Computed values

| formula | functional | remark | relaxed-ion inverse interface capacitance [m²/F] | interface contribution to EOT (relaxed ions) [angstrom] |
|---|---|---|---|---|
| film of BiOCl(001) on WC(10-10) | r2SCAN+rVV10 | an idealized interface; this method failed its lab check | 6.9 | 2.4 |
| P-3m1 La2O3(0001) on P63/mmc Ti(0001) | r2SCAN+rVV10 | an idealized interface; this method failed its lab check | -1.5 | -0.5 |
| film of ferroelectric orthorhombic HfO2(100) on Ni(100) | r2SCAN+rVV10 | an idealized interface; this method failed its lab check | 0.9 | 0.3 |